compound  space group  theory  result
K2Sm2PaSe6 (potassium samarium protactinium selenide)  C2/m, #12  r²SCAN+rVV10 shifted to the HSE06 gap  n(0) 2.20; ion-clamped dielectric constant 4.86; index of refraction at 589 nm 2.44; birefringence in the long-wavelength limit 0.191; refractive-index anisotropy at 589 nm 0.406; photon energy at which the direct absorption coefficient reaches 1 μm⁻¹ 2.08 eV
Cs2Pt  P63/mmc  r²SCAN shifted to the HSE06 gap  n(0) 2.60; ion-clamped dielectric constant 6.76; index of refraction at 589 nm 3.09; birefringence in the long-wavelength limit 0.100; refractive-index anisotropy at 589 nm 0.030; photon energy at which the direct absorption coefficient reaches 1 μm⁻¹ 2.59 eV
Zn2SrBaO2Se2  P3m1, #156  r²SCAN shifted to the HSE06 gap  n(0) 2.18; ion-clamped dielectric constant 4.75; index of refraction at 589 nm 2.28; birefringence in the long-wavelength limit 0.182; refractive-index anisotropy at 589 nm 0.235; Abbe coefficient 15
BiCoIrO6 (bismuth cobalt iridium oxide)  P4_2nm, #102  r²SCAN+U shifted to the HSE06 gap  n(0) 3.52; ion-clamped dielectric constant 12.4; index of refraction at 589 nm 3.18; birefringence in the long-wavelength limit 0.684; refractive-index anisotropy at 589 nm 0.873; photon energy at which the direct absorption coefficient reaches 1 μm⁻¹ 1.07 eV
RbK2TaTe4  I-42m  r²SCAN+rVV10 shifted to the HSE06 gap  n(0) 2.39; ion-clamped dielectric constant 5.69; index of refraction at 589 nm 2.90; birefringence in the long-wavelength limit 0.004; refractive-index anisotropy at 589 nm 0.039; photon energy at which the direct absorption coefficient reaches 1 μm⁻¹ 1.91 eV
Rb3MoH7 (rubidium molybdenum hydride)  Fmm2, #42  r²SCAN shifted to the HSE06 gap  n(0) 1.74; ion-clamped dielectric constant 3.04; index of refraction at 589 nm 1.78; birefringence in the long-wavelength limit 0.004; refractive-index anisotropy at 589 nm 0.002; Abbe coefficient 25
SnIn2I2Br2  C2/m, #12  r²SCAN+rVV10 shifted to the HSE06 gap  n(0) 2.64; ion-clamped dielectric constant 6.96; index of refraction at 589 nm 3.04; birefringence in the long-wavelength limit 0.341; refractive-index anisotropy at 589 nm 0.711; photon energy at which the direct absorption coefficient reaches 1 μm⁻¹ 1.76 eV
SnGa2GeS6  Fdd2, #43  r²SCAN+rVV10 shifted to the HSE06 gap  n(0) 2.49; ion-clamped dielectric constant 6.20; index of refraction at 589 nm 2.66; birefringence in the long-wavelength limit 0.085; refractive-index anisotropy at 589 nm 0.114; photon energy at which the direct absorption coefficient reaches 1 μm⁻¹ 2.80 eV
BaRh2Si9 (barium rhodium silicide)  C2/c, #15  r²SCAN shifted to the HSE06 gap  n(0) 5.06; ion-clamped dielectric constant 25.6; index of refraction at 589 nm 5.54; birefringence in the long-wavelength limit 0.767; refractive-index anisotropy at 589 nm 1.093; photon energy at which the direct absorption coefficient reaches 1 μm⁻¹ 0.70 eV
Cr(Se2O5)(HSeO3)  P21/c  r²SCAN+U shifted to the HSE06 gap  n(0) 1.86; ion-clamped dielectric constant 3.47; index of refraction at 589 nm 1.90; birefringence in the long-wavelength limit 0.082; refractive-index anisotropy at 589 nm 0.092; Abbe coefficient 34
Fe4OF6  C2/c  r²SCAN+U shifted to the HSE06 gap  n(0) 1.66; ion-clamped dielectric constant 2.74; index of refraction at 589 nm 1.68; birefringence in the long-wavelength limit 0.017; refractive-index anisotropy at 589 nm 0.018; Abbe coefficient 40
KCs2Sb2Cl9  P-3m1, #164  r²SCAN+rVV10 shifted to the HSE06 gap  n(0) 2.00; ion-clamped dielectric constant 3.98; index of refraction at 589 nm 2.13; birefringence in the long-wavelength limit 0.002; refractive-index anisotropy at 589 nm 0.011; Abbe coefficient 8.1